Calculated properties

crystal & space group & theory & remark & result \\
\hline
RaAsH & R3m & PET-MAD-S 1.6 (machine-learned potential) & doubtful: it relaxed to a cell whose proportions differ from the given one's by over 8% & cell volume (hexagonal axes, 9 atoms) 244.7 Å³ \\
RuHfCa$_{2}$O$_{6}$ & Cc & DFT-r2SCAN & - & unit-cell volume 962.4 Å³; number of formula units Z 8 \\
CoRhAs2 & P21/m & DFT-HSE06 & - & unit cell volume 112.4 Å³; number of formula units Z 2; volume per atom 14.05 Å³ \\
PdGeTe & F$\bar{4}$3m & DFT-HSE06 & - & cell volume (Z = 4) 263.2 Å³ \\
MnP-type IrSi & Pnma & r²SCAN+D4 & - & conventional cell volume (8 atoms) 111.9 Å³ \\
BiSn$_{4}$As$_{2}$ & P1 & PET-OMat-S (machine-learned potential) & - & conventional cell volume 444.0 Å³; number of formula units Z 2 \\
Al$_{2}$Cr$_{3}$TaC$_{2}$ & P3m1 & SevenNet-l3i5 (machine-learned potential) & - & conventional cell volume (Z = 1) 97.15 Å³ \\
Al$_{12}$Ba$_{5}$ & Immm & DFT-r2SCAN & - & unit-cell volume (Z = 2) 990.4 Å³ \\
C10H20O3S2 & P-1 & r²SCAN+rVV10 & - & conventional cell volume (Z = 2) 597.8 Å³ \\
Cd$_{2}$MgTe$_{3}$ & P3m1 & DFT-PBEsol & - & conventional cell volume (Z = 1) 203.3 Å³ \\
Bi$_{2}$PbTlCs & I$\bar{4}$m2 & r²SCAN+rVV10 & - & cell volume V (Z = 2) 390.9 Å³; volume per atom 39.09 Å³ \\
Ti2Ru & Cmcm & PET-OMAD-S (machine-learned potential) & - & unit cell volume 177.3 Å³; number of atoms in the cell 12 \\